DFT results

SrCaPI (space group R3m) by HSE06 hybrid DFT → cell volume (hexagonal axes) 388.0 Å³, number of atoms in the cell 12, volume per atom 32.34 Å³
CrAs2 (chromium diarsenide) (space group Cmc2_1) by PET-OMat-S (machine-learned potential) → cell volume 185.3 Å³, number of atoms in the cell 12
ordered In0.5Al0.5P0.5Sb0.5 (space group P3m1) by PBE+D3 → cell volume (4 atoms) 110.4 Å³
ordered WSi0.75Ge0.25 (space group C2/m) by PET-MAD-S 1.6 (machine-learned potential) → cell volume (16 atoms) 238.8 Å³
SnSi3 (space group P2/m) by r2SCAN meta-GGA → cell volume 187.5 Å³, number of formula units Z 2, volume per atom 23.44 Å³
KSr2NpBr8 (space group P2/m) by r2SCAN+U → cell volume (Z = 1) 463.1 Å³
Hg2TeS (space group R-3m) by MACE-MPA-0 (machine-learned potential) → cell volume (hexagonal axes) 309.3 Å³, number of formula units Z 3
KEuCu2F8 (space group I422) by r2SCAN meta-GGA → cell volume (24 atoms) 333.8 Å³, volume per atom 13.91 Å³
WC-type hafnium monosulfide by TM → cell volume 33.51 Å³, number of formula units Z 1, volume per atom 16.76 Å³
K2GaBiO4 (space group P2/m) by HSE06 hybrid DFT → cell volume (8 atoms) 118.9 Å³
Cs4Ag2O (space group I4/mmm) by DFT (PBE) → cell volume (Z = 2) 683.6 Å³
Cs2NaTlW2O8 (space group P3m1) by HSE06 hybrid DFT → cell volume (14 atoms) 285.9 Å³
Sr2ZrTiO6 (space group Amm2) by DFT (PBEsol) → cell volume 263.5 Å³, number of formula units Z 2
InAl3SbAs3 (space group Pmm2) by BEEF-vdW → cell volume 214.7 Å³, number of formula units Z 1
K2Sn2Se5 (space group C2/c) by r2SCAN meta-GGA → cell volume 1102 Å³, number of atoms in the cell 36
Sc2Rh2Zn (space group Immm) by DFT (PBEsol) → cell volume 169.3 Å³, number of formula units Z 2
GeSi2P4 (space group P-1) by r2SCAN+rVV10 → cell volume 1184 Å³, number of atoms in the cell 70, volume per atom 16.91 Å³
Hf2CrN (space group P63/mmc) by OFR2 (remark: not the ground state) → cell volume (8 atoms) 119.0 Å³, volume per atom 14.88 Å³
SbInSeTe2 (space group R3m) by DFT-LDA → cell volume (hexagonal axes, Z = 3) 429.4 Å³
anatase-type tin(IV) oxide by PET-OMat-S (machine-learned potential) → cell volume (12 atoms) 170.4 Å³, volume per atom 14.20 Å³
Mg3La (space group Fm-3m) by PET-MAD-S 1.6 (machine-learned potential) → cell volume 417.3 Å³, number of formula units Z 4
BP (space group Fmm2) by vdW-DF3-opt2 → cell volume 130.6 Å³, number of atoms in the cell 8
YZnPO (space group P4/nmm) by r2SCAN+rVV10 → cell volume 129.0 Å³, number of atoms in the cell 8
SrTiO2 (space group R3m) by r2SCAN meta-GGA → cell volume (hexagonal axes, Z = 3) 197.8 Å³
ordered Na0.75Li0.25Br0.5Cl0.5 (space group Cmm2) by PET-OMat-S (machine-learned potential) → cell volume (16 atoms) 487.2 Å³
ScRh2Sb (space group Fm-3m) by r2SCAN meta-GGA → cell volume 264.3 Å³, number of atoms in the cell 16
NiAs-type CrSb (space group P63/mmc) by DFT (PBE) → cell volume (Z = 2) 82.38 Å³
Ag2CuNTe4 (space group P-42c) by r2SCAN meta-GGA → cell volume 406.5 Å³, number of atoms in the cell 16
YIn5N6 (space group P-3m1) by r2SCAN meta-GGA → cell volume (Z = 1) 156.0 Å³, volume per atom 13.00 Å³
USb2O6 (space group C2/m) by r2SCAN+rVV10 → cell volume 264.1 Å³, number of atoms in the cell 18, volume per atom 14.67 Å³
Ga2Al4InP7 (space group Cm) by DFT (PBEsol) → cell volume 587.8 Å³, number of atoms in the cell 28
beta-gallium monosulfide (space group P6_3/mmc) by HSE06+D3 → cell volume 167.0 Å³, number of formula units Z 4